[DFT (PBEsol)] Lu3ScO6 [R-3, #148]: ΔEf = -3.62 eV per atom
[DFT (r2SCAN)] CuNbMoS4 [Pm, #6]: ΔEf = -0.98 eV per atom
[r²SCAN+rVV10] Hg3Ta2O2F8 [C2/m, #12]: ΔEf = -2.63 eV per atom
[vdW-DF-cx] SmO(OH) [P21/m]: ΔEf = -2.66 eV per atom
[DFT (PBE)] KNi2S3 [R-3m, #166]: ΔEf = -0.62 eV per atom
[r²SCAN+D4] NbMoO4 [C2/m]: ΔEf = -2.48 eV per atom
[PET-MAD-S 1.6 (machine-learned potential)] Ca3SbCl3 [Pm-3m]: ΔEf = -2.17 eV per atom
[DFT (PBEsol)] YScAlN3 [Cmmm]: ΔEf = -1.55 eV per atom
[DFT (PBE)] Ta3Os [Pm-3n, #223]: ΔEf = -0.33 eV per atom
[r²SCAN+rVV10] KSnH3 [R3m, #160]: ΔEf = -0.07 eV per atom
[DFT (PBE)] BaRbFe4As4 [Cmmm, #65]: ΔEf = -0.40 eV per atom
[DFT (r2SCAN)] ScTiH3 [P4/nmm, #129]: ΔEf = -0.56 eV per atom
[DFT (r2SCAN)] Mg3Rh [Cmcm, #63]: ΔEf = -0.31 eV per atom
[DFT (r2SCAN)] ordered NaBr0.4Cl0.6 [R-3m, #166]: ΔEf = -1.98 eV per atom
[DFT (PBE)] ordered Cd0.5Hg0.5S0.5Se0.5 [P3m1, #156]: ΔEf = -0.39 eV per atom
[PET-OMAD-S (machine-learned potential)] AgCuS [Cmcm, #63]: ΔEf = -0.10 eV per atom
[DFT (r2SCAN)] orthorhombic LaGaO3 [Pnma, #62]: ΔEf = -2.97 eV per atom
[DFT (r2SCAN)] BiCu2SbSe4 [Pmn21, #31]: ΔEf = -0.21 eV per atom
[DFT (r2SCAN)] TcO(SO4) [Cmc21, #36]: ΔEf = -1.45 eV per atom
[DFT (r2SCAN)] YbAuSi [Imm2, #44]: ΔEf = -0.81 eV per atom
[PET-OMAD-S (machine-learned potential)] TaMoTe4 [P-6m2, #187] (remark: doubtful: it includes the strain energy of another functional's geometry): ΔEf = -0.29 eV per atom
[r²SCAN+D4] C2H3O2Cl [P21, #4]: ΔEf = -0.44 eV per atom
[r²SCAN+rVV10] Rb2PdI2Br4 [I4/mmm]: ΔEf = -1.06 eV per atom
[DFT (r2SCAN)] ZrN [P63/mmc], no spin: ΔEf = -1.81 eV per atom; vs expt.: ZrN (Fm-3m): formation enthalpy -87 kcal/mol (298 K)